Simulation summary

TaVPt2 (P4/mmm, No. 123)
functional: r2SCAN
density: 17 g/cm³

CaN6 (Fddd, No. 70), -2.4% isotropic strain within the (100) plane
functional: SCAN
remark: doubtful
hole mass (harmonic mean over directions): 3.808 m_e

MoRuGe (P-6m2, No. 187)
functional: HSE12s
density of states within about 0.2 eV of the Fermi level: 0.261 states/eV per atom
mean Fermi velocity: 6.620 10⁵ m/s

C15H13NO4 (P-1, No. 2)
functional: r2SCAN+rVV10
energy above hull: 165 meV/atom
cohesive energy: 5.20 eV/atom
density: 1.54 g/cm³

BaCr(BO3)2 (P-1, No. 2)
functional: r2SCAN+U
electron density of states mass: 0.95 m_e
effective density of conduction states at 300 K: 2.3e+19 per cm³
distance to the next conduction band of its spin: 3.18 eV
distance to the conduction bottom of the other spin: 2.20 eV
hole mass: 2.9 m_e
hole density of states mass: 3.8 m_e

Pb3Se2Te (P21/m, No. 11)
functional: r2SCAN
lowest optical phonon at the zone centre (negative if imaginary): 18.05 cm⁻¹

Cs2CoSiO4 (Cmc21, No. 36)
functional: r2SCAN+U and HSE06
highest polar longitudinal frequency: 973 cm-1

melt-quenched amorphous ZrO (atomic ratio Zr:O = 33.3:66.7), selenium atom occupying an oxygen site, mean of the individual site values
functional: HSE06
remark: this method missed its lab check; a learned potential made the glass
vertical level above valence band (charge 0 to +1): 0.80 eV
vertical level below conduction band (charge 0 to +1): 4.41 eV

Hf2TiNi2 (P4/mbm, No. 127)
functional: r2SCAN
resistivity times mean free path along worst axis: 23.6 ×10⁻¹⁶ Ω m²

C12H12Cl4CuN2 (P-1, No. 2)
functional: LDA
net moment: 0.03 μB/atom

TaCoAl (P-62m, No. 189)
functional: r2SCAN
electrons per atom (filled shells, Ta 5d): 4.1
band centre from the Fermi level (filled shells, Ta 5d): -2.88 eV
electrons per atom (filled shells, Co 3d): 7.9
band centre from the Fermi level (filled shells, Co 3d): -2.45 eV
electrons per atom (filled shells, Al 3p): 2.4
band centre from the Fermi level (filled shells, Al 3p): -3.75 eV

CoRh4ZnGa2 (P4/mmm, No. 123)
functional: r2SCAN + SOC
spin magnetisation: 0.36 T

ZnCoF6 (R-3, No. 148), T/K = 300
functional: r2SCAN+U
frequency below which heat is carried in 100 nm grains (50%): 71 cm-1
frequency below which heat is carried in 100 nm grains (90%): 159 cm-1

TiNb5Ir2 (P-4m2, No. 115)
functional: LDA
density of states within about 0.2 eV of the Fermi level: 0.676 states/eV per atom

1T-germanium disulphide
functional: r2SCAN+rVV10
lattice thermal conductivity in its best direction at 300 K by the Boltzmann equation in r2SCAN: 12.12 W/(m K)

Na2ScTiO4 (P2/m, No. 10)
functional: PBEsol+DMFT
largest lasting moment of a d shell in the paramagnet: 0.910 μB
largest instantaneous moment of a d shell: 1.330 μB